formula; space group; theory; remark; result
Sc2AlGaN4; No. 8; PBE; -; "volume of the conventional unit cell 166.8 Å³; number of formula units Z 2"
Ge2C3; No. 160; HSE06; -; volume of the conventional unit cell (hexagonal axes, 30 atoms) 321.4 Å³
Gd2VO5; No. 14; r2SCAN+U; -; volume of the conventional unit cell (32 atoms) 377.9 Å³
FrUTe2; P63/mmc; r2SCAN+rVV10; -; "volume of the conventional unit cell (Z = 2) 338.7 Å³; volume per atom 42.34 Å³"
Rb2SnCl2Br4; No. 12; r2SCAN; -; volume of the conventional unit cell (Z = 2) 593.7 Å³
rhombohedral KNbO3; No. 160; LAK; -; "volume of the conventional unit cell (hexagonal axes) 204.3 Å³; number of atoms in the cell 15"
HgZn3S3Se; P3m1; Stillinger-Weber (force field); -; "volume of the conventional unit cell (8 atoms) 175.2 Å³; volume per atom 21.89 Å³"
MgZn7S5Se3; P3m1; r2SCAN+rVV10; -; "volume of the conventional unit cell 333.7 Å³; number of atoms in the cell 16; volume per atom 20.85 Å³"
CsCl-type CaHg; No. 221; HSE06; -; volume of the conventional unit cell (2 atoms) 54.29 Å³
RuIr2Cu; No. 123; LDA; -; "volume of the conventional unit cell (Z = 1) 52.04 Å³; volume per atom 13.01 Å³"
AuSbAsCl; No. 160; MACE-MPA-0 (machine-learned potential); doubtful: it relaxed to a cell whose proportions differ from the given one's by over 8%; "volume of the conventional unit cell (hexagonal axes) 356.3 Å³; number of atoms in the cell 12"
Eu6AgIn; No. 187; PET-OMat-S (machine-learned potential); -; "volume of the conventional unit cell (8 atoms) 273.2 Å³; volume per atom 34.15 Å³"
La2Fe3MoC4; No. 21; PBEsol; -; volume of the conventional unit cell (20 atoms) 257.5 Å³
Rh2PtInB; No. 123; r2SCAN; -; volume of the conventional unit cell (5 atoms) 71.15 Å³
Zn12ScZrTi4O7N11; No. 7; HSE06; -; "volume of the conventional unit cell 888.5 Å³; number of formula units Z 2"
K3NaCo2Cl8; No. 164; r2SCAN+U+rVV10; -; "volume of the conventional unit cell 384.0 Å³; number of formula units Z 1; volume per atom 27.43 Å³"